monoclinic Sr₂CeHfO₆ in P2₁/c, monoclinic | r2SCAN | n(O 2p) per atom summed over filled states 5.0 | centroid of the occupied O 2p PDOS (E_VBM = 0) -1.38 eV